Computed values

When Fe1 P2 Ru1 (Pmc2₁) is calculated with DFT-r2SCAN, the formation energy relative to the convex hull is 27 meV atom⁻¹, the cohesive energy Ec is 4.95 eV per atom, the total density of states (TDOS) at EF is 0.33 per eV per atom, the bare electronic specific heat coefficient γ is 3.12 mJ/(mol K²) and the density is 7.34 g/cc.

We ran r2SCAN+rVV10 on Ba2 Bi2 Sr1 (P3̄m1) and found that its vibrational entropy at 50 K is 65.5 J/(mol K), its vibrational entropy at 100 K is 136.0 J/(mol K), its vibrational entropy at 200 K is 218.0 J/(mol K), its vibrational entropy at 298 K is 267.0 J/(mol K), its vibrational entropy at 600 K is 353.5 J/(mol K) and its vibrational entropy at 1000 K is 417.0 J/(mol K).

When Ca1 Cu1 Sr1 Te3 (Cmcm) is calculated with r2SCAN+rVV10, the formation energy relative to the convex hull is 101 meV atom⁻¹, the cohesive energy Ec is 3.88 eV per atom, the total density of states (TDOS) at EF is 0.54 per eV per atom, the bare electronic specific heat coefficient γ is 7.62 mJ/(mol K²), the density is 5.33 g/cc and the heat of formation with spin-orbit effects included is -1.246 eV per atom.

We ran PBEsol+DMFT on Mo5 Nb2 (I4/mmm) and found that its Sommerfeld coefficient γ is 10.332 mJ/(mol K²).

We ran r2SCAN+U on BaNi2(AsO4)2 (R-3) and found that its molar heat capacity at constant volume at 50 K is 43 J/(mol K), its molar heat capacity at constant volume at 100 K is 108 J/(mol K), its molar heat capacity at constant volume at 200 K is 194 J/(mol K), its molar heat capacity at constant volume at 298 K is 242 J/(mol K), its molar heat capacity at constant volume at 600 K is 296 J/(mol K) and its molar heat capacity at constant volume at 1000 K is 313 J/(mol K).

When Ca1 Na2 O7 P2 (P1̄) is calculated with DFT-r2SCAN, the vibrational entropy at 50 K is 18 J/(mol K), the vibrational entropy at 100 K is 64 J/(mol K), the vibrational entropy at 200 K is 156 J/(mol K), the vibrational entropy at 298 K is 232 J/(mol K), the vibrational entropy at 600 K is 397 J/(mol K) and the vibrational entropy at 1000 K is 538 J/(mol K).

When Mg(H₂PO₄)₂·2H₂O (P2₁/c) is calculated with r2SCAN+rVV10, the molar heat capacity at constant volume at 50 K is 38 J/(mol K), the molar heat capacity at constant volume at 100 K is 97 J/(mol K), the molar heat capacity at constant volume at 200 K is 189 J/(mol K), the molar heat capacity at constant volume at 298 K is 256 J/(mol K), the molar heat capacity at constant volume at 600 K is 370 J/(mol K) and the molar heat capacity at constant volume at 1000 K is 433 J/(mol K).

We ran DFT-r2SCAN on Sn3GeO5 (P21) and found that its molar heat capacity at constant volume at 50 K is 51.3 J/(mol K), its molar heat capacity at constant volume at 100 K is 99.9 J/(mol K), its molar heat capacity at constant volume at 200 K is 155.7 J/(mol K), its molar heat capacity at constant volume at 298 K is 182.7 J/(mol K), its molar heat capacity at constant volume at 600 K is 211.5 J/(mol K) and its molar heat capacity at constant volume at 1000 K is 219.6 J/(mol K).